According to r2SCAN+rVV10, Rb2PaCl6 [P-3m1] has a magnetic moment of 1.00 μB per formula unit. According to r2SCAN+rVV10, MgAuInSe₂ [P3m1] has a net moment of 0.00 μB/formula unit.